Calculated properties

rVV10 run on lonsdaleite (carbon) [P6₃/mmc, No. 194] finished: volume of the unit cell = 23.09 Å³, number of atoms in the cell = 4
r2SCAN+rVV10 run on monoclinic SnGe₂Se₃ [P2₁/m, No. 11] finished: volume of the unit cell = 293.5 Å³, number of atoms in the cell = 12, volume per atom = 24.46 Å³
r2SCANh run on monoclinic BaBe₄O₅ [C2, No. 5] finished: volume of the unit cell = 600.6 Å³, number of formula units Z = 6
r2SCAN run on fluorite-type PtGa2 [Fm-3m] finished: volume of the unit cell = 209.0 Å³, number of formula units Z = 4, volume per atom = 17.42 Å³
r2SCAN run on Ta4Nb2Mn7 [R-3m] finished: volume of the unit cell (hexagonal axes) = 587.0 Å³, number of atoms in the cell = 39
r2SCAN run on orthorhombic Mn₄VPtC₂ [Immm, No. 71] finished: volume of the unit cell = 160.3 Å³, number of formula units Z = 2, volume per atom = 10.02 Å³
r2SCAN run on Ni6SnTe2 [I4mm] finished: volume of the unit cell = 272.2 Å³, number of atoms in the cell = 18
rev-vdW-DF2 run on monoclinic Ba₂V₄Te₃O₁₈ [C2/c, No. 15] finished: volume of the unit cell (108 atoms) = 1625 Å³